According to DFT (r2SCAN), SrAl2ThO6 (R32, no. 155) has a D_calc of 7.26 g/cm3 and a cohesive energy Ec of 6.73 eV/atom.

At the DFT-PBEsol level, AuAg2Sn (P-6m2) shows a lowest zone-center optical phonon frequency (negative if imaginary) of 42.17 cm⁻¹, an e-ph resistivity at room temperature (I ∥ ab) of 8.003 μΩ·cm, a c-axis resistivity due to electron-phonon scattering at room temperature of 11.50 μΩ·cm, an e-ph coupling constant of 0.522 and an electronic mean free path at room temperature of 10.79 nm.

According to DFT (r2SCAN), Pt2CuAl (I-4m2, no. 119) (remark: doubtful) has a Fermi-surface average of vF of 7.208 10⁵ m/s.

According to Quantum ESPRESSO (B86bPBE-XDM), the CHFClI structure has a lattice energy of 43.4 kJ mol⁻¹, a molar volume (VM) of 63.2 cm³/mol and a D_calc of 3.08 g/cm3.

At the DFT (r2SCAN) level, CaCu2Al2 (I4/mmm, no. 139) shows an average volume per atom of 17.7 Å³/atom.

According to PET-OMat-S (machine-learned potential), ScYAl2N4 (R3m) has a bulk modulus of 195 GPa.

According to PET-OMAD-S (machine-learned potential), cubic zirconium carbide (+3% biaxial strain parallel to (001), zero out-of-plane strain) has a lowest zone-center optical phonon frequency (negative if imaginary) of 318.9 cm⁻¹.

According to optB86b-vdW, RbNbOI4 (C2, no. 5) has a formation energy per atom of -1.23 eV/atom.

At the DFT (LDA) level, TiVGe2 (P4/mmm, no. 123) shows a lowest zone-center optical phonon frequency (negative if imaginary) of 88.40 cm⁻¹.

According to DFT (LDA), rock-salt tin antimonide has a near-Fermi-level density of states (DOS, window half-width ≈ 0.2 eV) of 0.420 states/eV per atom and a Fermi-surface average of vF of 14.01 10⁵ m/s.

According to DFT (r2SCAN), GaSn2TaO8 (P2, no. 3) has a ⟨ħω_LO⟩ of 76 meV.

According to hybrid DFT (HSE06), tetragonal potassium azide has a computed direct band gap of 5.52 eV, a D_calc of 1.98 g/cm3 and a decomposition energy (negative if stable) of 6 meV/atom. When KN3 (I4/mcm) is measured, the density is 2.038 g/cm³.